Crystal, Symmetry, Method, Calculated band gap [eV]
TiMoCu2, "P-6m2, No. 187", r2SCAN+rVV10, 0.0
CaIn2, "P63/mmc, No. 194", PBEsol, 0.0